Computed values

Crystal & Space group & System & Method & a* & b* & C*$_{ab}$ & Planar-surface α$_{s}$ [%] & Spectral bandwidth of optical hyperbolicity [eV] \\
\hline
KNb3O7 & Pmmm & wavelength: 633, thickness: 200 & DFT-PBEsol & 17 & 41 & 44 & 48 & 0.63 \\